Calculated properties

Ag2SiO3 [P212121], H interstitial, in equilibrium with the competing phases the host would decompose into | r²SCAN with HSE06 band edges | formation energy in the +1 charge state with the Fermi level at the valence band maximum -0.02 eV | formation energy in the 0 charge state with the Fermi level at the valence band maximum 1.91 eV | formation energy in the -1 charge state with the Fermi level at the valence band maximum 4.24 eV
BaY2O4 [Pnma], Ho atom occupying an Y lattice site, growth environment most conducive to this defect, lattice site 4c (0.08, 0.25, 0.89) | r²SCAN with HSE06 band edges | formation energy in the 0 charge state with the Fermi level at the valence band maximum 0.09 eV
TlLaGeSe4 [Pbca], La vacancy defect, growth conditions giving the lowest defect formation energy | r²SCAN+rVV10 with HSE06 band edges (remark: further charges may be stable) | formation energy in the +1 charge state with the Fermi level at the valence band maximum 1.79 eV | formation energy in the -1 charge state with the Fermi level at the valence band maximum 2.33 eV | formation energy in the -3 charge state with the Fermi level at the valence band maximum 4.09 eV
KCdSb [P4/nmm], H interstitial, growth conditions giving the lowest defect formation energy | r²SCAN+rVV10 with HSE06 band edges | formation energy in the +1 charge state with the Fermi level at the valence band maximum 1.40 eV | formation energy in the 0 charge state with the Fermi level at the valence band maximum 1.76 eV | formation energy in the -1 charge state with the Fermi level at the valence band maximum 2.21 eV
SbPS4 [P-1], N atom occupying a S lattice site, Wyckoff 2i, x = 0.45, y = 0.08, z = 0.7, growth conditions giving the defect its lowest formation energy | r²SCAN+rVV10 with HSE06 band edges (remark: further charges may be stable) | formation energy in the +1 charge state with the Fermi level at the valence band maximum 2.79 eV | formation energy in the 0 charge state with the Fermi level at the valence band maximum 2.38 eV | formation energy in the -1 charge state with the Fermi level at the valence band maximum 2.99 eV
double perovskite Ba2InNbO6, O vacancy defect, growth conditions giving the lowest defect formation energy | r²SCAN with HSE06 band edges (remark: further charges may be stable) | formation energy in the +2 charge state with the Fermi level at the valence band maximum -4.47 eV | formation energy in the +1 charge state with the Fermi level at the valence band maximum -1.41 eV | formation energy in the 0 charge state with the Fermi level at the valence band maximum 1.66 eV | formation energy in the -1 charge state with the Fermi level at the valence band maximum 6.08 eV | formation energy in the -2 charge state with the Fermi level at the valence band maximum 10.82 eV
K2LiAlH6 [R-3m], interstitial H, in equilibrium with the phases into which the crystal would decompose | r²SCAN with HSE06 band edges | formation energy in the +1 charge state with the Fermi level at the valence band maximum -0.33 eV | formation energy in the -1 charge state with the Fermi level at the valence band maximum 5.09 eV
CuZn3InS5 [P1], Zn-on-Cu antisite defect, lattice site 1a (0.5 0.87 0.4), growth environment most favourable for its incorporation | r²SCAN with HSE06 band edges (remark: further charges may be stable) | formation energy in the +1 charge state with the Fermi level at the valence band maximum -1.02 eV | formation energy in the -1 charge state with the Fermi level at the valence band maximum 3.36 eV
YZnAsO [P4/nmm], F atom occupying an O lattice site, growth conditions giving the lowest defect formation energy | r²SCAN with HSE06 band edges (remark: further charges may be stable) | formation energy in the +1 charge state with the Fermi level at the valence band maximum -0.33 eV | formation energy in the -1 charge state with the Fermi level at the valence band maximum 3.23 eV
calcite-type ZnCO3, N atom occupying an O lattice site, growth conditions giving the lowest defect formation energy | r²SCAN with HSE06 band edges | formation energy in the +1 charge state with the Fermi level at the valence band maximum 2.28 eV | formation energy in the 0 charge state with the Fermi level at the valence band maximum 2.77 eV | formation energy in the -1 charge state with the Fermi level at the valence band maximum 5.25 eV
MgTe [F-43m], Li atom occupying a Mg lattice site, growth conditions giving the lowest defect formation energy | r²SCAN+rVV10 with HSE06 band edges (remark: further charges may be stable) | formation energy in the +1 charge state with the Fermi level at the valence band maximum 1.10 eV | formation energy in the 0 charge state with the Fermi level at the valence band maximum 0.91 eV | formation energy in the -1 charge state with the Fermi level at the valence band maximum 1.81 eV
Y2MoO3(SeO3)3 [P-1], Tb atom occupying an Y lattice site, Wyckoff 2i, x = 0.27, y = 0.36, z = 0.49, growth conditions giving the defect its lowest formation energy | r²SCAN with HSE06 band edges (remark: Its formation energy is below zero at every Fermi level, so either the crystal takes up this defect in bulk, or a competing phase that would limit it isn't listed) | formation energy in the 0 charge state with the Fermi level at the valence band maximum -0.16 eV
Ba3ZnPtO6 [R-3c], Zn-on-Ba antisite defect, growth conditions giving the lowest defect formation energy | r²SCAN with HSE06 band edges (remark: further charges may be stable) | formation energy in the +1 charge state with the Fermi level at the valence band maximum 1.17 eV | formation energy in the 0 charge state with the Fermi level at the valence band maximum 1.71 eV
Sr2Al2O5 [Ima2], interstitial Al, growth conditions giving the lowest defect formation energy | r²SCAN with HSE06 band edges (remark: further charges may be stable) | formation energy in the +3 charge state with the Fermi level at the valence band maximum -5.49 eV | formation energy in the +2 charge state with the Fermi level at the valence band maximum -1.81 eV | formation energy in the +1 charge state with the Fermi level at the valence band maximum 1.71 eV
Cu3PSe2S2 [Pmn21], S-on-Se antisite defect, lattice site 2a (0 0.82 0.13), growth environment most favourable for its incorporation | r²SCAN with HSE06 band edges (remark: further charges may be stable) | formation energy in the 0 charge state with the Fermi level at the valence band maximum -0.06 eV
CaZn2Sb2 [P-3m1], Co on Zn's site, in the growth that favours it most | r²SCAN+rVV10 with HSE06 band edges (remark: further charges may be stable) | formation energy in the +1 charge state with the Fermi level at the valence band maximum 1.39 eV | formation energy in the 0 charge state with the Fermi level at the valence band maximum 0.78 eV | formation energy in the -1 charge state with the Fermi level at the valence band maximum 0.88 eV | formation energy in the -2 charge state with the Fermi level at the valence band maximum 1.82 eV
Na3Ag3W2O6F6 [R-3], Na vacancy defect, 3a site (0, 0, 0), in equilibrium with the host's decomposition products | r²SCAN with HSE06 band edges (remark: further charges may be stable) | formation energy in the 0 charge state with the Fermi level at the valence band maximum 0.76 eV | formation energy in the -1 charge state with the Fermi level at the valence band maximum 1.91 eV
Sm(IO3)3 [P21/c], Mg on Sm's site, in equilibrium with the phases into which the crystal would decompose | r²SCAN with HSE06 band edges (remark: further charges may be stable) | formation energy in the +3 charge state with the Fermi level at the valence band maximum -0.51 eV | formation energy in the +1 charge state with the Fermi level at the valence band maximum 1.35 eV | formation energy in the 0 charge state with the Fermi level at the valence band maximum 2.28 eV | formation energy in the -1 charge state with the Fermi level at the valence band maximum 3.61 eV
Y3Au3Bi4 [I-43d], Bi vacancy defect, growth conditions giving the lowest defect formation energy | r²SCAN+rVV10 with HSE06 band edges | formation energy in the +3 charge state with the Fermi level at the valence band maximum 1.81 eV | formation energy in the +1 charge state with the Fermi level at the valence band maximum 1.78 eV | formation energy in the 0 charge state with the Fermi level at the valence band maximum 2.26 eV | formation energy in the -1 charge state with the Fermi level at the valence band maximum 2.81 eV | formation energy in the -3 charge state with the Fermi level at the valence band maximum 4.45 eV
C16H6O8Pb2 [C2/m], Pb vacancy, in equilibrium with the phases into which the crystal would decompose | r²SCAN+rVV10 with HSE06 band edges (remark: further charges may be stable) | formation energy in the -2 charge state with the Fermi level at the valence band maximum 6.43 eV
ZnSiAsP [I212121], As vacancy defect, growth conditions giving the lowest defect formation energy | r²SCAN with HSE06 band edges | formation energy in the +1 charge state with the Fermi level at the valence band maximum 1.68 eV | formation energy in the 0 charge state with the Fermi level at the valence band maximum 2.44 eV | formation energy in the -1 charge state with the Fermi level at the valence band maximum 3.38 eV
MgSiO3 [Pbca], Al atom occupying a Si lattice site, growth environment most conducive to this defect, lattice site 8c (0.2, 0.03, 0.84) | r²SCAN with HSE06 band edges | formation energy in the +1 charge state with the Fermi level at the valence band maximum 2.50 eV | formation energy in the 0 charge state with the Fermi level at the valence band maximum 1.87 eV | formation energy in the -1 charge state with the Fermi level at the valence band maximum 3.44 eV
Hf2ZrPt4Sb4 [I-42m], Se atom occupying a Sb lattice site, growth environment most conducive to this defect, lattice site 4c (0, 0.5, 0) | r²SCAN with HSE06 band edges (remark: further charges may be stable) | formation energy in the +1 charge state with the Fermi level at the valence band maximum 1.06 eV | formation energy in the 0 charge state with the Fermi level at the valence band maximum 2.24 eV
Rb4ThMo4O16 [C2/c], Th-on-Rb antisite defect, Wyckoff position 8f (0.11, 0.25, 0.21), at the chemical potential limit most favorable to the defect | r²SCAN with HSE06 band edges (remark: further charges may be stable) | formation energy in the +3 charge state with the Fermi level at the valence band maximum -7.71 eV | formation energy in the +2 charge state with the Fermi level at the valence band maximum -4.10 eV | formation energy in the +1 charge state with the Fermi level at the valence band maximum -0.34 eV | formation energy in the 0 charge state with the Fermi level at the valence band maximum 3.99 eV
Ag2GeTe2S [Cmc21], Te-on-Ge antisite defect, growth conditions giving the lowest defect formation energy | r²SCAN+rVV10 with HSE06 band edges (remark: further charges may be stable) | formation energy in the 0 charge state with the Fermi level at the valence band maximum 0.77 eV
Bi2Si2O7 [C2/m], N atom occupying an O lattice site, 8j site at (0.25, 0.15, 0.25), most favorable growth conditions for the defect | r²SCAN with HSE06 band edges (remark: further charges may be stable) | formation energy in the 0 charge state with the Fermi level at the valence band maximum 3.07 eV | formation energy in the -1 charge state with the Fermi level at the valence band maximum 4.06 eV
Y3CuGeS7 [P63], Ge-on-Y antisite defect, growth conditions giving the lowest defect formation energy | r²SCAN with HSE06 band edges | formation energy in the 0 charge state with the Fermi level at the valence band maximum 1.69 eV | formation energy in the -1 charge state with the Fermi level at the valence band maximum 2.32 eV
ZnIn2SnP4 [I-42m], Li atom occupying a Zn lattice site, growth conditions giving the lowest defect formation energy | r²SCAN with HSE06 band edges | formation energy in the 0 charge state with the Fermi level at the valence band maximum 1.20 eV | formation energy in the -1 charge state with the Fermi level at the valence band maximum 1.24 eV
Rh2O3 [Pbcn], O vacancy defect, growth environment most conducive to this defect, lattice site 4c (0, 0.55, 0.25) | r²SCAN with HSE06 band edges (remark: further charges may be stable) | formation energy in the 0 charge state with the Fermi level at the valence band maximum 1.41 eV
Sr3(BO3)P [P63/mmc], La atom occupying a Sr lattice site, 2b site (0, 0, 0.25), under growth conditions most favorable to the defect | r²SCAN with HSE06 band edges (remark: further charges may be stable) | formation energy in the +1 charge state with the Fermi level at the valence band maximum -1.44 eV
ScTaO4 [Pnc2], O vacancy defect, growth environment most conducive to this defect, lattice site 4c (0.19, 0.21, 0.29) | r²SCAN with HSE06 band edges (remark: further charges may be stable) | formation energy in the +2 charge state with the Fermi level at the valence band maximum -5.58 eV | formation energy in the +1 charge state with the Fermi level at the valence band maximum -1.95 eV | formation energy in the 0 charge state with the Fermi level at the valence band maximum 2.31 eV
Ba5Pt2O9 [P321], H interstitial, growth conditions giving the lowest defect formation energy | r²SCAN with HSE06 band edges | formation energy in the +1 charge state with the Fermi level at the valence band maximum -0.70 eV | formation energy in the 0 charge state with the Fermi level at the valence band maximum 1.41 eV | formation energy in the -1 charge state with the Fermi level at the valence band maximum 3.52 eV